Calculated properties

## trigonal Sr2MgH6 (space group P-3m1)
PET-OMAD-S+D3(BJ) (machine-learned potential) results
unit cell volume (Z = 1): 99.89 Å³

## alpha-Zn2V2O7 (space group C2/c)
DFT (PBEsol) results
unit cell volume (Z = 4): 582.9 Å³

## MgZn2N2 (space group P-3m1)
DFT (r2SCAN) results
unit cell volume (Z = 1): 54.39 Å³

## tetragonal Ag2Pd3Zn (space group P4/mmm)
optB86b-vdW results
unit cell volume: 91.95 Å³
number of formula units Z: 1

## monoclinic Ag8Cu (space group C2/m)
SevenNet-0 (machine-learned potential) results
unit cell volume: 313.9 Å³
number of atoms in the cell: 18

## monoclinic Mg2SiGeO6 (space group C2/m)
DFT (r2SCAN) results
unit cell volume: 172.2 Å³
number of atoms in the cell: 20

## tetragonal AgCu2SbTe4 (space group I-42m)
DFT (r2SCAN) results
unit cell volume (Z = 2): 472.8 Å³

## tetragonal MgLaPt (space group P4/nmm)
DFT (r2SCAN) results
unit cell volume: 141.8 Å³
number of atoms in the cell: 6